Compound; Symmetry; System; observed; Method; Remark; Result
aluminum(111) (Fm-3m)/thallium indium ditelluride (110) (I4/mcm), lattice match 2; -; -; -; r2SCAN+rVV10; this method failed a lab check: work of separation; ideal work of separation (W_sep) 0.376 J m⁻²
C7H6Cl2N4; P2_1/c; sulfur replacing chlorine (SCl), 4e Wyckoff site, (x, y, z) = (0.39, 0.1, 0.78); -; r2SCAN+rVV10 with HSE06 band edges; -; "zero-phonon line for hole capture in charge state -1 2.19 eV; relaxation energy E_rel (hole capture, initial charge -1) 0.18 eV; average phonon energy for hole capture in charge state -1 97 meV; classical activation barrier to radiationless hole capture at a centre of charge -1 5.51 eV; emission peak energy for radiative hole capture in charge state -1 2.01 eV; 300 K emission peak width (FWHM) for capture of a VBM hole by the -1 charge state 0.32 eV"
Na2BaPbO4; I-42m; -; -; r2SCAN; -; "magnitude of CQ(O) 7.30 MHz; highest O NQR frequency 2.18 MHz"
zircon-type ZrSiO4; -; aluminum–hydrogen defect pair (Al_Si–H_i); -; HSE06; -; "E(+/0) - E_VBM 0.25 eV; E_CBM - E(+/0) 6.20 eV; E(0/2−) - E_VBM 5.19 eV; E_CBM - E(0/2−) 1.26 eV"
gamma-InSe; -; -; hole mass 0.73 m_e (γ, in the basal plane, photoluminescence), hole mass 0.17 m_e (γ, along c, photoluminescence); r2SCAN+rVV10; -; "effective mass of holes in the a–b plane 1.6 mₑ; hole effective mass along c 0.11 mₑ"
Hg2Cd2S3Se; Pmm2; -; -; WC; -; mean atomic volume 26 Å3/atom
LuS2; C2/m; -; -; vdW-DF3-opt2; -; calculated electronic band gap 1.1 eV
Nb6WAl; Amm2; -; -; r2SCAN; -; "reflectivity at 450 nm 54 %; reflectivity at 550 nm 63 %; reflectivity at 633 nm 66 %; reflectivity at 650 nm 67 %"
YWO4; C2; -; -; HSE06; -; largest sphere-integrated W moment magnitude 0.79 μB
Na2TeBr6; R-3; -; -; r2SCAN+rVV10; -; calculated electronic band gap 2.8 eV
SrAs2; P2_1/c; -; -; r2SCAN+rVV10; -; incompressibility 39 GPa
HfSnTe2; P4mm; -; -; HSEsol; -; calculated electronic band gap 0.0 eV
Ag2InBi2; P21/m; -; -; r2SCAN+rVV10; -; "NN Ag–In separation 2.86 angstrom; NN Ag–Bi separation 2.96 angstrom"
AgCuCdSiSe4; I-4; Mg on Cu's site, in the growth that favours it most; -; r2SCAN with HSE06 band edges; -; "defect formation energy of the +1 charge state for EF at the valence band edge -0.22 eV; defect formation energy of the 0 charge state for EF at the valence band edge 1.14 eV"
Ni2CrV3(PO4)6; P1; -; -; r2SCAN+U; -; "occupation n_3p per P atom 1.0; phosphorus 3p band centre (filled states only, valence band top at zero) -7.02 eV; occupation n_2p per O atom 5.0; oxygen 2p band centre (filled states only, valence band top at zero) -4.82 eV"
Ce2MnSe4; Pc; -; -; r2SCAN; -; "theoretical density 5.68 g/cm^3; cohesive energy Ec 4.88 eV per atom"